## cesium tetrabromopalladate(II) (space group I4/mmm)
r2SCAN+rVV10 results
mass that the first step gives off as Br: 23.1 %